Simulation summary

LaNi$_2$Si (Cmcm) by r2SCAN => mean imaginary relative permittivity ε″ due to interband transitions in the 800–2500 nm range 32.3, volume-normalized absorption cross-section of a small spherical particle in water, averaged over λ = 700–1350 nm 6.3 μm² per μm³, volume-normalized absorption cross-section of a small spherical particle in water, averaged over λ = 400–700 nm 18.8 μm² per μm³